| crystal | space group | theory | closest Pd–P contact distance [angstrom] | closest Mn–P contact distance [angstrom] | closest La–P contact distance [angstrom] |
|---|---|---|---|---|---|
| La₂MnPd₃P₄ | P-4m2 | r²SCAN | 2.42 | 2.52 | 3.18 |